Task: estimate the DFT-r2SCAN result for hexagonal WRu$_5$ (space group #189).
Answer: volume 13.9 Å3/atom

Task: estimate the DFT-r2SCAN result for monoclinic Ba$_2$PuPoO$_6$ (space group #12).
Answer: volume 16.9 Å3/atom